Calculations on orthorhombic PtCdSn (Pnma, orthorhombic) with DFT-r2SCAN yield a magnetic moment of 0.00 μB/formula unit. With DFT (LDA), we obtain for cubic FeCuIr4Se8 (F-43m, cubic) (remark: not the ground state) a magnetic moment of 3.86 μB/formula unit.